compound & symmetry & functional & remark & total magnetic moment [μB/formula unit] \\
\hline
Ba3CdFe2O6 & C2/m & vdW-DF-cx & another spin order may be lower & 6.62 \\